Task: estimate the r2SCAN result for Ba2CuUO6 (space group I4/m).
Answer: net magnetization 0.00 μ_B/atom

Task: estimate the r2SCAN+rVV10 result for SrCa3Ni2 (space group C2/m).
Answer: net magnetization 0.00 μ_B/atom

Q: What does r2SCAN give for Ti2Ge (space group P-62m)?
A: The net magnetization is 0.00 μ_B/atom.

Q: What does r2SCAN give for CoRhIr2 (space group I4/mmm)?
A: The net magnetization is 0.67 μ_B/atom.